DFT results

Rb2NpNb3O12 in R-3m by r2SCAN → unit cell volume (hexagonal axes) 888.8 Å³, number of atoms in the cell 54, volume per atom 16.46 Å³
PtTe in P42/mmc by PBEsol → volume of the conventional unit cell 104.5 Å³, number of formula units Z 2, volume per atom 26.12 Å³
CrB4O6N in P63/m by r2SCAN+U → unit cell volume (Z = 2) 208.8 Å³
Ba3S7Ti2 in I4/mmm by r2SCAN → volume of the conventional unit cell 582.9 Å³, number of atoms in the cell 24
Ag2Au2SnSb in P4mm by HISS → volume of the conventional unit cell 122.7 Å³, number of atoms in the cell 6
cubic double perovskite barium zinc tungstate by r2SCAN → volume of the conventional unit cell 536.8 Å³, number of formula units Z 4
Ag3ClF2 in Pmmn by r2SCAN → volume of the unit cell (Z = 2) 199.7 Å³
ClCoO3Sr2 in P21/m by r2SCAN+U+rVV10 → cell volume 216.0 Å³, number of atoms in the cell 14, volume per atom 15.43 Å³
BiGaGeSe4 in I-4m2 by r2SCAN → unit-cell volume (14 atoms) 347.7 Å³
Ga2Al4N3As3 in Pmm2 by HSE06 → unit cell volume (Z = 1) 187.9 Å³
triclinic silver dimolybdate by r2SCAN+rVV10 → volume of the unit cell (Z = 2) 283.6 Å³
sodium tetrafluoroborate in F-43m by PBE → volume of the conventional unit cell 586.1 Å³, number of formula units Z 4, volume per atom 24.42 Å³
BaSiH6 in R-3m by r2SCAN → volume of the conventional unit cell (hexagonal axes, 24 atoms) 258.2 Å³, volume per atom 10.76 Å³
Bi2OS2 in P4/nmm by PET-MAD-S 1.6+D3(BJ) (machine-learned potential) → volume of the unit cell 216.4 Å³, number of formula units Z 2, volume per atom 21.64 Å³
In4Sc4TiZr3 in C2/m by HISS → unit cell volume (24 atoms) 535.3 Å³, volume per atom 22.30 Å³
knebelite (FeMnO4Si) by r2SCAN+U → volume of the unit cell 315.8 Å³, number of formula units Z 4
GeO2Zn in P4mm by r2SCAN+rVV10 → volume of the conventional unit cell 173.3 Å³, number of formula units Z 3
Al2Si7Sr5 in C2/m by r2SCAN → unit cell volume (56 atoms) 1399 Å³
BiNbO6Sn2 in R3 by rev-vdW-DF2 → unit-cell volume (hexagonal axes) 533.9 Å³, number of atoms in the cell 30
AcNaO4Ti in P4/nmm by r2SCAN → conventional cell volume 193.5 Å³, number of formula units Z 2
AgLaO2 in R-3m by SevenNet-l3i5 (machine-learned potential) → volume of the unit cell (hexagonal axes, 12 atoms) 237.7 Å³
HfNb2Te6 in C2/m by r2SCAN+rVV10 → unit-cell volume 498.3 Å³, number of atoms in the cell 18
CoO in I-4m2 by CHGNet 0.3.0 (machine-learned potential) (remark: doubtful) → conventional cell volume (4 atoms) 48.69 Å³, volume per atom 12.17 Å³
Ca8GaGe2 in C2/m by r2SCAN → unit cell volume (22 atoms) 672.8 Å³
tellurium in Pm-3m by PBEsol → volume of the conventional unit cell 31.19 Å³, number of atoms in the cell 1, volume per atom 31.19 Å³
Ga3ScO6 in R32 by r2SCAN+D3(BJ) → cell volume (hexagonal axes, Z = 6) 604.7 Å³, volume per atom 10.08 Å³
Pb4(BO3)2(SO4) in P21/c by B3LYP → conventional cell volume (Z = 4) 1073 Å³, volume per atom 15.78 Å³
HgS3Se2Zn4 in I-4m2 by PET-MAD-S 1.6 (machine-learned potential) → volume of the conventional unit cell 439.9 Å³, number of atoms in the cell 20, volume per atom 22.00 Å³
BC4N4Rh in I-4m2 by r2SCAN → cell volume (20 atoms) 355.4 Å³, volume per atom 17.77 Å³
O32Sr23TlZr4 in Cmmm by r2SCAN0 → unit-cell volume (120 atoms) 2060 Å³
AuRbS2 in P4/mbm by r2SCAN → cell volume V (Z = 2) 214.5 Å³, volume per atom 26.81 Å³
Al3GaPd4 in R3 by r2SCAN → unit cell volume (hexagonal axes) 346.8 Å³, number of formula units Z 3